DFT results

compound; symmetry; method; total spin moment per formula unit [μB]
orthorhombic Rb2Tl5Mn2F11; Amm2, no. 38; r2SCAN meta-GGA; 0.00
MgGe2F6; C2/c; r2SCAN meta-GGA; 0.00
orthorhombic Th2HfNbSb2; Immm, no. 71; r2SCAN meta-GGA; 0.00
antifluorite Rb2Se; Fm-3m, no. 225; r²SCAN+rVV10; 0.00